Mo on InAlP2(110) was studied in r2SCAN meta-GGA, where its interface energy equals 1.02 J/m².